First-principles data

Q: What does r2SCAN+rVV10 give for orthorhombic Bi2ZnCaK2 in #72?
A: The energy above hull (E_hull) is 29 meV/atom, the E_coh is 2.39 eV atom⁻¹, the ρ is 4.79 g/cm^3 and the spin-orbit-corrected formation energy per atom is -0.572 eV atom⁻¹.

Q: What does HSE06 give for orthorhombic Au2LaGe2 in #69?
A: The calculated energy band gap is 0.00 eV.

Q: What does r2SCAN+rVV10 shifted to the HSE06 gap give for monoclinic PuErRb2Te4 in #10?
A: The zero-frequency electronic refractive index is 2.38, the ion-clamped dielectric constant is 5.69, the real refractive index (589 nm) is 2.63, the long-wavelength birefringence is 0.183, the refractive-index anisotropy at 589 nm is 0.346 and the photon energy hν at the 1 per micron onset of direct absorption is 2.18 eV.

Task: estimate the HSE06 result for Fr2WOCl5 in I4mm.
Answer: largest unsigned sphere-projected magnetic moment among tungsten sites 0.31 μB

Q: What does r²SCAN give for hexagonal AlNiLu in #189?
A: The volume-normalized absorption cross section of a small nanosphere in water (400–700 nm) is 15 μm²/μm³ and the volume-normalized absorption cross section of a small nanosphere in water (700–1350 nm) is 7.0 μm²/μm³.

Task: estimate the r²SCAN result for rhombohedral Sc5Li3S8 in #166.
Answer: calculated energy band gap 0.00 eV

Q: What does PET-OMat-S (machine-learned potential) give for orthorhombic Co2Ti2SiGe in #26 ((4+4) SL)?
A: The compression modulus is 166 GPa.

Q: What does r²SCAN give for hexagonal Rh9Sr2B6 in #191?
A: The real dielectric function ε1(633 nm) is -1.6 and the imaginary part of the dielectric constant at a wavelength of 633 nm is 17.

Task: estimate the r2SCAN+U result for cubic FeBaO3 in #221.
Answer: Ba 5d projected DOS at the Fermi level (states/eV per Ba atom) 0.005, Fe 3d projected DOS at the Fermi level (states/eV per Fe atom) 0.093 and O 2p projected DOS at the Fermi level (states/eV per O atom) 0.24

Task: estimate the r²SCAN result for tetragonal Al4Ir5Nb in #123.
Answer: ε2 at 3 eV excluding the intraband (Drude) term 15 and ε2 at 5 eV excluding the intraband (Drude) term 11

Task: estimate the r2SCAN+rVV10 result for a-HfAlSrOxNy (Hf:Al:Sr = 54:23:23, O:N = 50:50) (remark: a learned potential made the glass; this method failed its lab check; its conductivities tend to be low).
Answer: thermal conductivity (Allen-Feldman, 300 K) 0.640 W m-1 K-1 and thermal diffusivity α at room temperature 0.294 mm²/s

Task: estimate the PBEsol result for a (110) slab of tetragonal AuPtTi in #129 (9.5 Å slab).
Answer: vacuum work function 4.81 eV